DFT results

Q: What does DFT (PBE) give for HfSnO4 in P21/m, #11?
A: The volume of the unit cell is 143.7 Å³, the number of formula units Z is 2 and the volume per atom is 11.98 Å³.

Q: What does r2SCAN+rVV10 give for Rb2SnTe4 in Pnma, #62?
A: The unit cell volume is 1094 Å³ and the number of atoms in the cell is 28.

Q: What does SCAN give for rock-salt silver bromide?
A: The volume of the unit cell is 190.5 Å³ and the number of formula units Z is 4.

Q: What does r2SCAN meta-GGA give for Hf2MnNi2 in Immm?
A: The volume of the unit cell (10 atoms) is 156.7 Å³.

Q: What does DFT-LDA give for MgNbCuNi in F-43m, #216?
A: The volume of the unit cell is 220.0 Å³, the number of atoms in the cell is 16 and the volume per atom is 13.75 Å³.

Q: What does DFT (PBEsol) give for Co4Fe3Ni in P-4m2, #115?
A: The unit-cell volume is 85.82 Å³ and the number of atoms in the cell is 8.

Q: What does DFT (PBEsol) give for zinc cyanamide (ZnCN2) in R-3m, #166?
A: The volume of the conventional unit cell (hexagonal axes) is 125.7 Å³ and the number of atoms in the cell is 12.

Task: estimate the PET-OMAD-S (machine-learned potential) result for Y2Cu2Se in P-6m2, #187.
Answer: cell volume V 104.0 Å³ and number of formula units Z 1

Task: estimate the PET-OMAD-S (machine-learned potential) result for Pb3Sn3S4TeSe in Cm.
Answer: unit-cell volume 1262 Å³ and number of formula units Z 4

Q: What does r2SCAN meta-GGA give for Mg4Zn4TeSe5S2 in I-42m?
A: The volume of the unit cell (32 atoms) is 777.3 Å³ and the volume per atom is 24.29 Å³.

Q: What does AM05 give for Pd5InP in P4/mmm, #123?
A: The unit cell volume is 105.8 Å³ and the number of formula units Z is 1.

Q: What does DFT (PBEsol) give for wurtzite indium antimonide in P63mc, #186?
A: The volume of the unit cell is 138.6 Å³ and the number of formula units Z is 2.

Task: estimate the MS0 result for Ni5PdB6 in Cm, #8.
Answer: volume of the unit cell (24 atoms) 216.3 Å³

Task: estimate the r2SCAN meta-GGA result for LuBS3 in Pna21, #33.
Answer: volume of the conventional unit cell 370.2 Å³, number of atoms in the cell 20 and volume per atom 18.51 Å³

Task: estimate the r2SCAN meta-GGA result for ZrTi3N4 in Pm-3m.
Answer: volume of the conventional unit cell 81.92 Å³ and number of formula units Z 1

Q: What does SevenNet-0 (machine-learned potential) give for LiAlPb2O6 in P4/mmm?
A: The volume of the unit cell is 143.0 Å³ and the number of atoms in the cell is 10.

Task: estimate the DFT (PBEsol) result for Sc3InN4 in I4/mmm.
Answer: unit cell volume (16 atoms) 184.3 Å³

Q: What does PET-OMat-S (machine-learned potential) give for Hf3ZrFe8 in R3m, #160?
A: The unit cell volume (hexagonal axes) is 507.5 Å³ and the number of formula units Z is 3.

Q: What does PET-OMat-S+D3(BJ) (machine-learned potential) give for Cd5Mg2S6Se in R3m, #160?
A: The cell volume (hexagonal axes, 42 atoms) is 1043 Å³ and the volume per atom is 24.83 Å³.

Task: estimate the DFT (PBEsol) result for La4Au2O in I4/mmm, #139.
Answer: volume of the conventional unit cell 364.4 Å³, number of formula units Z 2 and volume per atom 26.03 Å³

Task: estimate the r2SCAN+SOC result for ordered Mg0.2Cd0.8Se0.4Te0.6 in I-4m2, #119.
Answer: cell volume 639.2 Å³ and number of atoms in the cell 20

Q: What does DFT (PBE) give for BaTaO3 in Pm-3m, #221?
A: The cell volume V (5 atoms) is 69.93 Å³ and the volume per atom is 13.99 Å³.

Task: estimate the PBEsol+D3(BJ) result for Hg3S2Te in P63mc, #186.
Answer: volume of the conventional unit cell (Z = 2) 336.0 Å³ and volume per atom 28.00 Å³

Task: estimate the r2SCAN meta-GGA result for La2ZrO2N2 in I4/mmm, #139.
Answer: volume of the conventional unit cell (14 atoms) 221.8 Å³

Task: estimate the MACE-MPA-0 (machine-learned potential) result for Ba2HfPbO6 in P4/mmm, #123.
Answer: volume of the unit cell 155.9 Å³ and number of formula units Z 1

Q: What does r2SCAN meta-GGA give for SrAu2Ge2 in Fmmm, #69?
A: The cell volume V (20 atoms) is 428.9 Å³.

Q: What does r2SCAN meta-GGA give for lithium fluoride (LiF) in P42/mnm, #136?
A: The cell volume (8 atoms) is 82.24 Å³ and the volume per atom is 10.28 Å³.

Task: estimate the r2SCAN meta-GGA result for CuInSnTe3Se in P1, #1.
Answer: unit cell volume (Z = 1) 221.6 Å³

Q: What does r2SCAN meta-GGA give for CeFeSi2 in Cmcm, #63?
A: The volume of the conventional unit cell (Z = 4) is 268.2 Å³.

Q: What does rev-vdW-DF2 give for ordered PdGeS2Te0.5Se0.5 in Cm, #8?
A: The unit cell volume is 467.9 Å³ and the number of atoms in the cell is 20.

Task: estimate the r2SCANh result for cubic germanium telluride.
Answer: volume of the unit cell (8 atoms) 212.1 Å³

Q: What does r2SCAN+U give for FeIn3Ti2O10 in P21?
A: The unit-cell volume (Z = 2) is 365.8 Å³.